First-principles data

compound  symmetry  functional  total magnetic moment per atom [μ_B/atom]
Co2ZnCaF8  #65  r²SCAN+U  0.0
Na3PbCe2S6  C2/m  DFT-r2SCAN  0.1